Within r2SCAN meta-GGA, orthorhombic Ca2AgBiS4 [Fmm2, no. 42] is found to have a wavenumber of the highest-lying longitudinal polar phonon of 302 cm⁻¹.
monoclinic Sr3PdIn3 [C2/m, no. 12] was studied in r2SCAN meta-GGA, where its plasma energy ħω_p equals 3.15 eV, its Fermi velocity v_F (rms) equals 4.74 ×10⁵ m/s, its electrical resistivity times electron MFP equals 25.9 ×10⁻¹⁶ Ω m², its minimum plasma frequency equals 1.73 eV, its maximum plasma frequency equals 4.74 eV and its product of bulk resistivity and mean free path (ρ_0λ) along the optimal axis equals 12.7 ×10⁻¹⁶ Ω m².
Within r2SCAN meta-GGA, monoclinic Cs2K2Na4TeSe3 [Pm, no. 6] is found to have an enthalpy of formation of -1.27 eV atom⁻¹.
Within r2SCAN+rVV10, glassy Al28.3Si6Ca5.6O60.1 (remark: a learned potential made the glass) is found to have a density of 2.94 g/cm3.
A Ga substitutional on Hf complexed with an Al substitutional on Hf in hafnium zirconate [Pc, no. 7] (an ordered alloy) was studied in r2SCAN meta-GGA (remark: some electrons of Al_Hf–Ga_Hf(-4) may be the host's own; Al_Hf–Ga_Hf(-4) may not be converged), where its (4-/2-) thermodynamic transition level above the valence band edge equals 4.44 eV.
orthorhombic RbY(SeO3)2 [Pnma, no. 62] was studied in r2SCAN meta-GGA, where its electron effective mass for density of states calculations equals 8.6 m₀, its conduction band effective density of states N_c at 300 K equals 6.3e+20 per cm³, its splitting between the lowest and second-lowest conduction bands equals 0.00 eV, its effective mass of a hole (m*_h) equals 2.6 m₀, its m*_DOS,h equals 3.0 m₀ and its effective valence band density of states (300 K) equals 1.3e+20 per cm³.
monoclinic silver(I) selenite [P21/c, no. 14] was studied in r2SCAN meta-GGA, where its average vibrational frequency of the silver atoms equals 75 cm⁻¹, its average vibrational frequency of the selenium atoms equals 241 cm⁻¹ and its average vibrational frequency of the oxygen atoms equals 380 cm⁻¹.
Within GGA-PBEsol, tetragonal Zr2AuZn [P4/mmm, no. 123] is found to have a computed band gap E_g of 0.00 eV.